With DFT (r2SCAN), we obtain for LaFe₂As₂ (I4/mmm, No. 139) a shear modulus of 38.3 GPa, a Young's modulus of 100 GPa, a Poisson ratio of 0.31, a density of 7.03 g/cm³, a hydrostatic bulk modulus of 86.6 GPa and a universal anisotropy index of 0.40.

Calculations on Fe₃Al (P2/m, No. 10) with DFT (r2SCAN) yield a field gradient Vzz (Al) of 1.07 ×10²¹ V/m², a field gradient's asymmetry (Al) of 0.35, a quadrupole coupling size (Al) of 3.80 MHz and a highest NQR line (Al) of 1.11 MHz.

With DFT (r2SCAN), we obtain for YOF (P2₁/c, No. 14) a mean linear thermal expansion at 300 K of 6.9 ppm/K, a mean linear thermal expansion from 300 to 1000 K of 8.1 ppm/K, a fully quasi harmonic thermal expansion at 300 K of 7.1 ppm/K, a mean Gruneisen parameter at 300 K of 1.08, a thermal pressure at 300 K of 2.6 MPa/K and a zero point swelling of 0.66 % of volume.

With r²SCAN+U, we obtain for Sr₂FeMoO₆ (P2₁/c, No. 14) a field gradient Vzz (Sr) of -3.23 ×10²¹ V/m², a field gradient's asymmetry (Sr) of 0.28, a quadrupole coupling size (Sr) of 23.8 MHz, a highest NQR line (Sr) of 3.95 MHz, a field gradient Vzz (Fe) of 4.26 ×10²¹ V/m² and a field gradient's asymmetry (Fe) of 0.14.

Calculations on CsGaCl4 (Pnma) with r²SCAN+rVV10 yield a bulk modulus of 13 GPa.

Calculations on IrCo₄ (R3̄m, No. 166) with PET-OMat-S (machine-learned potential) (remark: without LO-TO splitting) yield a top optical phonon of 262 cm-1.

Calculations on the H_O defect in melt-quenched amorphous SnO₂ (average over sites, Fermi level at the valence band maximum, referenced to the H₂ and O₂ molecules) with hybrid DFT (HSE06) (remark: this method failed its lab check; a learned potential made the glass; only 2 of 6 sites gave a value; the carrier often lies away from the defect) yield a formation energy (charge -1) of 6.16 eV.

With DFT (r2SCAN), we obtain for LaMn₂C₂ (Fddd, No. 70) a colour CIELAB (L*) of 74, a colour CIELAB (a*) of 0.00, a colour CIELAB (b*) of 3 and a colour CIELAB (C*) of 3.

With r²SCAN+rVV10, we obtain for a neutral N vacancy in CH7CuN9 (C2/c) (site 8f at 0.11 -0.0 0.06, N-rich) a unrelaxed formation energy of -0.44 eV.

With vdW-DF-C09, we obtain for LuHBr₂ (P6₃/mmc, No. 194) a volume of 20 Å³/atom.

With HSE06+SOC, we obtain for the GaN/In₀.₁₈₇₅Al₀.₂₅Ga₀.₅₆₂₅N interface, (101̄0) orientation, at the in-plane lattice constant of GaN (remark: this method failed a lab check: barrier for holes) a hole barrier from the first layer into the second of 0.0589 eV.

Calculations on Sr₂FeN₂ (P1̄, No. 2) with DFT (r2SCAN) yield a Curie Weiss temperature of -616 K.

Calculations on Cu₆AlSi (Pmm2, No. 25) with DFT (r2SCAN) yield an energy of formation of -0.1 eV/atom.

Calculations on PbO on SnS2 with r²SCAN+rVV10 (remark: unreliable, as it has next to no gap) yield a binding energy of 11.1 meV/Å², a spacing of 3.61 Å and an interface dipole of -0.413 eV.

Calculations on CuAlSnS₄ (Imma, No. 74) with r²SCAN+SOC (remark: The undoped crystal's own electrons and holes change the coefficient by 10 μV/K or more up to 10¹⁸ per cm³ at 600 K and up to 10¹⁹ at 900 K, and the second set's often at heavier doping and lower temperature too. Those values, of which some even have their sign reversed, hang on the gap, and on giving electrons and holes the same relaxation time. r2SCAN usually makes a gap too narrow. HSE06 gives these bands a gap of 1.46 eV) yield a undoped Seebeck coefficient (600 K) of -182 μV/K and a undoped Seebeck coefficient (900 K) of -192 μV/K.

With r²SCAN with HSE06 band edges, we obtain for a MoAl₅/GaN(0001̄) Schottky junction (remark: this method failed its lab check) an electron barrier of 0.65 eV and a hole barrier of 2.50 eV.